Calculated properties

compound & space group & case & functional & mean isomer shift δ (vs. α-Fe) [mm/s] \\
\hline
B$_{2}$Fe$_{5}$NbZr$_{2}$ & P4/mbm & 57Fe Mössbauer effect & DFT (r2SCAN) & -0.10 \\